Calculated properties

According to r2SCAN, HgSc2Se2Te2 (space group C2, no. 5) ((001) plane strained biaxially by -1.5%) has an E(ε) − E(0) of 1.892 meV/atom and a mean in-plane stress σ_∥ (positive = tensile) of -0.592 GPa. At the HSE06 level, I4LiO12Pd (space group P-1, no. 2) shows a theoretical VBM–CBM gap of 2.4 eV. According to r2SCAN, NbSe2Sn (space group P63/mmc, no. 194) has a L* (CIELAB colour) of 70, a CIELAB a* of 4, a b* value of -3 and a CIE 1976 a,b chroma of 5. At the r2SCAN level, Ag2AlBaF8 (space group P-1, no. 2) shows an opposite-spin valence band edge below the VBM of 0.37 eV and an onset of opposite-spin states above the bottom of the conduction band of 3.50 eV. According to r2SCAN, LaN3Ta (space group P21/c, no. 14) has a density ρ of 8.79 g/cc, a decomposition energy ΔE_d (compound minus competing phases) of 59 meV/atom and a cohesive energy (E_coh) of 6.62 eV atom⁻¹. According to r²SCAN+U+rVV10, Br4FeTl (space group Pnna, no. 52) has a modulus of rigidity of 6.2 GPa, a Young's modulus of 16.5 GPa, a Poisson's ratio of 0.32, a density ρ of 4.91 g/cc, a bulk modulus under hydrostatic loading of 15.1 GPa and a universal elastic anisotropy (A_U) of 0.90. According to r²SCAN+rVV10, ordered Cs0.5Li0.5AgCl2 (space group I-42m, no. 121) has a mean atoms-in-molecules (AIM) charge on Cs of 0.84 e, a mean atoms-in-molecules (AIM) charge on Li of 0.90 e, a mean atoms-in-molecules (AIM) charge on Ag of 0.58 e and a mean atoms-in-molecules (AIM) charge on Cl of -0.72 e. At the r2SCAN level, MnCo2CuInSi (space group Pmmn) shows a density ρ of 7.87 g/cc, a decomposition energy ΔE_d (compound minus competing phases) of 67 meV/atom, a cohesive energy (E_coh) of 4.22 eV atom⁻¹ and a DOS(E_F) of 0.32 per eV per atom. According to r2SCAN, TaRuAs (space group P-6m2) has a first-neighbor distance r(Ru–As) of 2.45 Å and a first-neighbor distance r(Ta–Ru) of 2.85 Å. According to r2SCAN, the Al3Hf2Pt (10-11) surface (space group R-3m, no. 166) (top layer PtAl2, then Hf) has a workfunction of 4.6 eV. According to r²SCAN + SOC, p-type transport in orthorhombic calcium dichloride (space group Pnnm, no. 58) has a thermoelectric power (TEP) at 300 K with doping of 1e+18 per cubic centimetre of 731 μV K⁻¹, a thermoelectric power (TEP) at 300 K with doping of 1e+19 per cubic centimetre of 533 μV K⁻¹, a thermoelectric power (TEP) at 300 K with doping of 1e+20 per cubic centimetre of 341 μV K⁻¹ and a thermoelectric power (TEP) at 300 K with doping of 1e+21 per cubic centimetre of 174 μV K⁻¹. At the r2SCAN level, Ge3Pt5Sr (space group Cmcm, no. 63) shows a R(450 nm) of 47 %, a R(550 nm) of 50 %, a R(633 nm) of 53 % and a R(650 nm) of 53 %.